Simulation summary

Li₂ZnSi [P6₃/mmc] / DFT (r2SCAN) / magnetic moment: 0.00 μB per atom
LiV(PO4)F [P-1] / r²SCAN+U / magnetic moment: 0.25 μB per atom
selenospinel CuRh₂Se₄ / DFT (r2SCAN) / magnetic moment: 0.00 μB per atom
RbCuIrBr6 [C2] / r²SCAN+rVV10 / magnetic moment: 0.11 μB per atom
Rb₃U₂TiTe₆ [C2/m] / r²SCAN+rVV10 / magnetic moment: 0.58 μB per atom
LiNiAsO₄ [Imma] / r²SCAN+U / magnetic moment: 0.00 μB per atom
YFe₂Ge₂ [I4/mmm] / rMS-RPBEl (remark: doubtful: it relaxed to a cell whose proportions differ from the given one's by over 8%) / magnetic moment: 1.00 μB per atom
NiInO₃ [P6₃/mmc] / DFT (r2SCAN) / magnetic moment: 0.00 μB per atom
Li₂PuSbS₄ [P2/m] / DFT (r2SCAN) / magnetic moment: 0.00 μB per atom
Sc₂InN [Cmcm] / DFT (r2SCAN) / magnetic moment: 0.14 μB per atom
Hf₃CoN [Cmcm] / DFT (r2SCAN) / magnetic moment: 0.14 μB per atom
Hf₈Ti₂FeSb₅ [I422] / DFT (r2SCAN) / magnetic moment: 0.13 μB per atom
MgCo₄NiSi₂ [P4/mmm] / DFT (PBEsol) (remark: the magnetic order is undecided) / magnetic moment: 0.00 μB per atom
Cu₂ZnF₆ [Pnnm] / DFT (r2SCAN) / magnetic moment: 0.00 μB per atom
PtAlNbO₆ [Pna2₁] / DFT (r2SCAN) / magnetic moment: 0.00 μB per atom
PrMg₂Au₄ [I4/mmm] / DFT (r2SCAN) (remark: 4f moments left out) / magnetic moment: 0.00 μB per atom